{"compound": "GaBiO4", "space_group": "Cmmm", "method": "vdW-DF3-opt2", "unit cell volume [Å³]": 144.9, "number of atoms in the cell": 12}
{"compound": "Ti3Ag3Ir2", "space_group": "R-3m", "method": "DFT-PBEsol", "unit cell volume (hexagonal axes, Z = 3) [Å³]": 370.3}
{"compound": "ordered La2Cu4As2.5P0.5", "space_group": "C2", "method": "DFT-r2SCAN", "remark": "doubtful: the cells may differ in a second way, such as a distortion that only some of them made, so their differences needn't come from the stated change", "unit cell volume [Å³]": 700.0, "number of atoms in the cell": 36}
{"compound": "ZrSnO4", "space_group": "I-4m2", "method": "DFT-r2SCAN", "unit cell volume [Å³]": 168.9, "number of formula units Z": 2}
{"compound": "WRu2Cu", "space_group": "Fm-3m", "method": "MACE-MPA-0 (machine-learned potential)", "unit cell volume (16 atoms) [Å³]": 223.2}
{"compound": "Hf3Ni7As4", "space_group": "C2/m", "method": "DFT-r2SCAN", "unit cell volume [Å³]": 383.6, "number of atoms in the cell": 28}
{"compound": "SrPdZn", "space_group": "Pnma", "method": "DFT-PBEsol", "unit cell volume (12 atoms) [Å³]": 258.1}
{"compound": "titanium nitride fluoride (TiNF)", "space_group": "Pmmn", "method": "r²SCAN+rVV10", "unit cell volume [Å³]": 68.16, "number of atoms in the cell": 6}
{"compound": "CaMgPd2Si2", "space_group": "P-3m1", "method": "DFT-r2SCAN", "unit cell volume [Å³]": 109.2, "number of formula units Z": 1}
{"compound": "Ca2AgInTe4", "space_group": "I-42m", "method": "r²SCAN+D4", "unit cell volume [Å³]": 619.5, "number of atoms in the cell": 16, "volume per atom [Å³]": 38.72}
{"compound": "hafnium monosilicide (HfSi)", "space_group": "Cmcm", "method": "DFT-PBE", "unit cell volume (8 atoms) [Å³]": 160.7, "volume per atom [Å³]": 20.09}
{"compound": "Y2Cu2Sn", "space_group": "P2/m", "method": "HISS", "unit cell volume [Å³]": 107.5, "number of formula units Z": 1, "volume per atom [Å³]": 21.49}
{"compound": "ordered Mg0.25Zn0.75O", "space_group": "Pm-3m", "method": "DFT-r2SCAN", "unit cell volume [Å³]": 76.96, "number of atoms in the cell": 8}
{"compound": "LaYSc8Ga2N12", "space_group": "C2/m", "method": "DFT-r2SCAN", "unit cell volume (Z = 2) [Å³]": 582.0}
{"compound": "Sr3MgAg2", "space_group": "P4/mmm", "method": "r²SCAN+SOC", "unit cell volume [Å³]": 191.7, "number of atoms in the cell": 6, "volume per atom [Å³]": 31.95}
{"compound": "LuNi6Zn6", "space_group": "P6/mmm", "method": "DFT-PBE", "unit cell volume (Z = 1) [Å³]": 175.6}
{"compound": "lanthanum(III) selenide (La2Se3)", "space_group": "P-3m1", "method": "DFT-PBEsol", "unit cell volume [Å³]": 144.3, "number of atoms in the cell": 5}
{"compound": "V5Pb", "space_group": "Cmmm", "method": "r²SCAN+SOC", "unit cell volume (12 atoms) [Å³]": 177.6}
{"compound": "MnAlIn", "space_group": "Imma", "method": "DFT-HSE06", "remark": "not the ground state", "unit cell volume (12 atoms) [Å³]": 252.8}
{"compound": "Cu5In", "space_group": "P-62m", "method": "DFT (LDA)", "unit cell volume (Z = 1) [Å³]": 74.65}
{"compound": "Mn3Sn", "space_group": "P63/mmc", "method": "DFT-PBEsol", "unit cell volume (8 atoms) [Å³]": 106.0}
{"compound": "Ag2CoVO4", "space_group": "P2/c", "method": "PBE+U", "unit cell volume [Å³]": 202.4, "number of formula units Z": 2}
{"compound": "K2HF", "space_group": "R-3m", "method": "DFT-r2SCAN", "unit cell volume (hexagonal axes, Z = 3) [Å³]": 244.6}
{"compound": "Y3Au2Al", "space_group": "P4/mmm", "method": "PET-MAD-S 1.6 (machine-learned potential)", "unit cell volume [Å³]": 139.7, "number of formula units Z": 1}
{"compound": "ZrSiC2", "space_group": "P3m1", "method": "DFT-PBEsol", "unit cell volume (Z = 2) [Å³]": 105.3, "volume per atom [Å³]": 13.16}
{"compound": "LiCa2BiSe4", "space_group": "Pm", "method": "r²SCAN+rVV10", "unit cell volume (Z = 1) [Å³]": 202.7, "volume per atom [Å³]": 25.34}
{"compound": "Ag2CuInS4", "space_group": "Ama2", "method": "DFT-r2SCAN", "unit cell volume [Å³]": 700.2, "number of atoms in the cell": 32}
{"compound": "RbNa5S6", "space_group": "Amm2", "method": "DFT (LDA)", "unit cell volume [Å³]": 545.2, "number of formula units Z": 2, "volume per atom [Å³]": 22.72}
{"compound": "ordered Zr0.5Ti0.5C", "space_group": "P4/mmm", "method": "MACE-MPA-0 (machine-learned potential)", "unit cell volume [Å³]": 47.68, "number of atoms in the cell": 4}
{"compound": "AgCrHfS4", "space_group": "P2/m", "method": "DFT-r2SCAN", "unit cell volume (14 atoms) [Å³]": 285.7, "volume per atom [Å³]": 20.41}
{"compound": "AgNiGaAl", "space_group": "P4mm", "method": "DFT (LDA)", "unit cell volume [Å³]": 53.97, "number of atoms in the cell": 4}
{"compound": "Sc2TiB5C", "space_group": "Amm2", "method": "r²SCAN+rVV10", "unit cell volume [Å³]": 164.2, "number of formula units Z": 2}